Calculated properties

Mg$_3$IrZn$_2$ (space group P2/m, monoclinic) by r2SCAN -> free-carrier plasma energy without interband screening 5.93 eV, minimum unscreened ħω_p over polarizations 4.81 eV, lowest plasmon frequency 13.83 eV, plasmonic quality factor −ε$_1$/ε$_2$ at 633 nm 0.67, solar absorptance α$_s$ (opaque) 29 %, luminous transmittance T$_{lum}$ for a 10 nm thin film 20 %
SrGa$_3$Al$_4$ (space group P4/mmm, tetragonal) by r2SCAN -> free-carrier plasma energy without interband screening 4.69 eV, minimum unscreened ħω_p over polarizations 2.17 eV, lowest plasmon frequency 13.67 eV, plasmonic quality factor −ε$_1$/ε$_2$ at 633 nm 0.11, solar absorptance α$_s$ (opaque) 36 %, luminous transmittance T$_{lum}$ for a 10 nm thin film 15 %
La$_3$Ni$_2$Pd$_2$Ge$_4$ (space group Immm, orthorhombic) by r2SCAN -> free-carrier plasma energy without interband screening 3.29 eV, minimum unscreened ħω_p over polarizations 2.45 eV, lowest plasmon frequency 13.21 eV, solar absorptance α$_s$ (opaque) 48 %, luminous transmittance T$_{lum}$ for a 10 nm thin film 39 %, width of the hyperbolic frequency range 0.00 eV
Hf$_5$P$_6$ (space group C2/m, monoclinic) by r2SCAN -> free-carrier plasma energy without interband screening 4.55 eV, minimum unscreened ħω_p over polarizations 4.27 eV, lowest plasmon frequency 19.34 eV, solar absorptance α$_s$ (opaque) 53 %, luminous transmittance T$_{lum}$ for a 10 nm thin film 40 %, width of the hyperbolic frequency range 0.00 eV
SrBiSb (space group P21/m) by r2SCAN+rVV10 -> free-carrier plasma energy without interband screening 1.72 eV, minimum unscreened ħω_p over polarizations 0.88 eV, lowest plasmon frequency 12.87 eV, plasmonic quality factor −ε$_1$/ε$_2$ at 633 nm 0.15, solar absorptance α$_s$ (opaque) 45 %, luminous transmittance T$_{lum}$ for a 10 nm thin film 27 %
Sr$_2$Cu$_4$GaSi$_3$ (space group P$\bar{4}$m2, tetragonal) by r2SCAN -> free-carrier plasma energy without interband screening 5.67 eV, minimum unscreened ħω_p over polarizations 5.19 eV, lowest plasmon frequency 14.05 eV, plasmonic quality factor −ε$_1$/ε$_2$ at 633 nm 0.81, solar absorptance α$_s$ (opaque) 36 %, luminous transmittance T$_{lum}$ for a 10 nm thin film 41 %
MnPd$_3$Al$_2$ (space group P4/mmm, tetragonal) by r2SCAN -> free-carrier plasma energy without interband screening 5.42 eV, minimum unscreened ħω_p over polarizations 3.17 eV, lowest plasmon frequency 16.44 eV, plasmonic quality factor −ε$_1$/ε$_2$ at 633 nm 0.40, solar absorptance α$_s$ (opaque) 34 %, luminous transmittance T$_{lum}$ for a 10 nm thin film 34 %
Y$_{10}$Sn$_3$As$_3$ (space group P$\bar{6}$2m, hexagonal) by r2SCAN -> free-carrier plasma energy without interband screening 1.88 eV, minimum unscreened ħω_p over polarizations 1.78 eV, lowest plasmon frequency 14.52 eV, solar absorptance α$_s$ (opaque) 55 %, luminous transmittance T$_{lum}$ for a 10 nm thin film 33 %, width of the hyperbolic frequency range 0.00 eV
Fe$_2$PtAu (space group P4/mmm, tetragonal) by r2SCAN -> free-carrier plasma energy without interband screening 6.49 eV, minimum unscreened ħω_p over polarizations 5.91 eV, lowest plasmon frequency 22.65 eV, plasmonic quality factor −ε$_1$/ε$_2$ at 633 nm 0.42, solar absorptance α$_s$ (opaque) 35 %, luminous transmittance T$_{lum}$ for a 10 nm thin film 24 %
Ba3PtAu (space group Cmmm) by r2SCAN -> free-carrier plasma energy without interband screening 1.89 eV, minimum unscreened ħω_p over polarizations 1.73 eV, lowest plasmon frequency 2.55 eV, photon-energy span of the clear window above the plasmon 0.00 eV, plasmonic quality factor −ε$_1$/ε$_2$ at 633 nm 0.52, solar absorptance α$_s$ (opaque) 50 %
Ti4FeCu (space group P4/mmm) by r2SCAN -> free-carrier plasma energy without interband screening 3.61 eV, minimum unscreened ħω_p over polarizations 2.39 eV, lowest plasmon frequency 11.49 eV, solar absorptance α$_s$ (opaque) 41 %, luminous transmittance T$_{lum}$ for a 10 nm thin film 15 %, width of the hyperbolic frequency range 0.00 eV
CaMgPt$_2$Si$_2$ (space group P$\bar{3}$m1, trigonal) by r2SCAN -> free-carrier plasma energy without interband screening 5.95 eV, minimum unscreened ħω_p over polarizations 2.63 eV, lowest plasmon frequency 16.05 eV, plasmonic quality factor −ε$_1$/ε$_2$ at 633 nm 0.53, solar absorptance α$_s$ (opaque) 39 %
BaSrNi$_2$P$_2$ (space group P$\bar{3}$m1, trigonal) by r2SCAN -> free-carrier plasma energy without interband screening 4.18 eV, minimum unscreened ħω_p over polarizations 0.86 eV, lowest plasmon frequency 2.71 eV, photon-energy span of the clear window above the plasmon 0.00 eV, plasmonic quality factor −ε$_1$/ε$_2$ at 633 nm 0.11, solar absorptance α$_s$ (opaque) 49 %
NbVCTe$_2$ (space group P3m1, trigonal) by r2SCAN+rVV10 -> free-carrier plasma energy without interband screening 1.99 eV, minimum unscreened ħω_p over polarizations 0.81 eV, lowest plasmon frequency 19.67 eV, solar absorptance α$_s$ (opaque) 50 %, luminous transmittance T$_{lum}$ for a 10 nm thin film 26 %, width of the hyperbolic frequency range 0.00 eV
Ra$_4$SbBr$_4$ (space group C2/m, monoclinic) by r2SCAN+rVV10 -> free-carrier plasma energy without interband screening 1.72 eV, minimum unscreened ħω_p over polarizations 1.00 eV, lowest plasmon frequency 1.16 eV, photon-energy span of the clear window above the plasmon 0.79 eV, solar absorptance α$_s$ (opaque) 81 %, luminous transmittance T$_{lum}$ for a 10 nm thin film 82 %
BaCoIrP2 (space group I-4m2) by r2SCAN -> free-carrier plasma energy without interband screening 4.07 eV, minimum unscreened ħω_p over polarizations 3.71 eV, lowest plasmon frequency 13.47 eV, plasmonic quality factor −ε$_1$/ε$_2$ at 633 nm 0.01, solar absorptance α$_s$ (opaque) 52 %, luminous transmittance T$_{lum}$ for a 10 nm thin film 42 %